Calculations on rhombohedral CsNbF₆ [R-3] with r²SCAN yield an rms atomic displacement of cesium per Cartesian direction at 0 K of 0.052 angstrom, an rms atomic displacement of niobium per Cartesian direction at 0 K of 0.047 angstrom and an rms atomic displacement of fluorine per Cartesian direction at 0 K of 0.082 angstrom.
With r²SCAN+rVV10, we obtain for triclinic BaBi₂F₁₂ [P-1] an rms atomic displacement of barium per Cartesian direction at 0 K of 0.041 angstrom, an rms atomic displacement of bismuth per Cartesian direction at 0 K of 0.034 angstrom and an rms atomic displacement of fluorine per Cartesian direction at 0 K of 0.069 angstrom.
With r²SCAN+rVV10, we obtain for tetragonal Ag₃CuIn₄Te₈ [P-4] an rms atomic displacement of silver per Cartesian direction at 0 K of 0.054 angstrom, an rms atomic displacement of copper per Cartesian direction at 0 K of 0.055 angstrom, an rms atomic displacement of indium per Cartesian direction at 0 K of 0.044 angstrom and an rms atomic displacement of tellurium per Cartesian direction at 0 K of 0.042 angstrom.
Calculations on monoclinic Cs₅TlCl₆ [C2/m] with r²SCAN+rVV10 yield an rms atomic displacement of cesium per Cartesian direction at 0 K of 0.054 angstrom, an rms atomic displacement of thallium per Cartesian direction at 0 K of 0.050 angstrom and an rms atomic displacement of chlorine per Cartesian direction at 0 K of 0.073 angstrom.
With r²SCAN, we obtain for triclinic CuNbO₃F [P-1] an rms atomic displacement of copper per Cartesian direction at 0 K of 0.043 angstrom, an rms atomic displacement of niobium per Cartesian direction at 0 K of 0.032 angstrom, an rms atomic displacement of oxygen per Cartesian direction at 0 K of 0.059 angstrom and an rms atomic displacement of fluorine per Cartesian direction at 0 K of 0.062 angstrom.
Calculations on rhombohedral CsGeBr3 [R3m] with r²SCAN+rVV10 yield an rms atomic displacement of cesium per Cartesian direction at 0 K of 0.059 angstrom, an rms atomic displacement of germanium per Cartesian direction at 0 K of 0.049 angstrom and an rms atomic displacement of bromine per Cartesian direction at 0 K of 0.061 angstrom.
With r²SCAN+rVV10, we obtain for orthorhombic BaSnOTe [Pnma] an rms atomic displacement of barium per Cartesian direction at 0 K of 0.040 angstrom, an rms atomic displacement of tin per Cartesian direction at 0 K of 0.043 angstrom, an rms atomic displacement of oxygen per Cartesian direction at 0 K of 0.062 angstrom and an rms atomic displacement of tellurium per Cartesian direction at 0 K of 0.043 angstrom.
Calculations on Ba2GeS4 [Pnma] with r²SCAN+rVV10 yield an rms atomic displacement of barium per Cartesian direction at 0 K of 0.045 angstrom, an rms atomic displacement of germanium per Cartesian direction at 0 K of 0.041 angstrom and an rms atomic displacement of sulfur per Cartesian direction at 0 K of 0.061 angstrom.
Calculations on NiGaCr4S8 [F-43m] with r²SCAN yield an rms atomic displacement of nickel per Cartesian direction at 0 K of 0.045 angstrom, an rms atomic displacement of gallium per Cartesian direction at 0 K of 0.040 angstrom, an rms atomic displacement of chromium per Cartesian direction at 0 K of 0.041 angstrom and an rms atomic displacement of sulfur per Cartesian direction at 0 K of 0.047 angstrom.
With r²SCAN, we obtain for orthorhombic YAsSe [Pnma] an rms atomic displacement of yttrium per Cartesian direction at 0 K of 0.038 angstrom, an rms atomic displacement of arsenic per Cartesian direction at 0 K of 0.042 angstrom and an rms atomic displacement of selenium per Cartesian direction at 0 K of 0.039 angstrom.
With r²SCAN+rVV10, we obtain for monoclinic Sc₄Te₅Se [C2/m] an rms atomic displacement of scandium per Cartesian direction at 0 K of 0.050 angstrom, an rms atomic displacement of tellurium per Cartesian direction at 0 K of 0.040 angstrom and an rms atomic displacement of selenium per Cartesian direction at 0 K of 0.042 angstrom.
Calculations on rhombohedral Sr₃NiPtO₆ [R-3c] with r²SCAN+U yield an rms atomic displacement of strontium per Cartesian direction at 0 K of 0.038 angstrom, an rms atomic displacement of nickel per Cartesian direction at 0 K of 0.044 angstrom, an rms atomic displacement of platinum per Cartesian direction at 0 K of 0.025 angstrom and an rms atomic displacement of oxygen per Cartesian direction at 0 K of 0.057 angstrom.
With r²SCAN, we obtain for orthorhombic TaNiP [Pnma] an rms atomic displacement of tantalum per Cartesian direction at 0 K of 0.028 angstrom, an rms atomic displacement of nickel per Cartesian direction at 0 K of 0.041 angstrom and an rms atomic displacement of phosphorus per Cartesian direction at 0 K of 0.042 angstrom.
Calculations on cubic NbCoSn [F-43m] with r²SCAN yield an rms atomic displacement of niobium per Cartesian direction at 0 K of 0.033 angstrom, an rms atomic displacement of cobalt per Cartesian direction at 0 K of 0.037 angstrom and an rms atomic displacement of tin per Cartesian direction at 0 K of 0.032 angstrom.
Calculations on stannite-type Cu₂HgSiTe₄ with r²SCAN+rVV10 yield an rms atomic displacement of copper per Cartesian direction at 0 K of 0.052 angstrom, an rms atomic displacement of mercury per Cartesian direction at 0 K of 0.044 angstrom, an rms atomic displacement of silicon per Cartesian direction at 0 K of 0.051 angstrom and an rms atomic displacement of tellurium per Cartesian direction at 0 K of 0.039 angstrom.
Calculations on B2 ScCd [Pm-3m] with r²SCAN yield an rms atomic displacement of scandium per Cartesian direction at 0 K of 0.050 angstrom and an rms atomic displacement of cadmium per Cartesian direction at 0 K of 0.045 angstrom.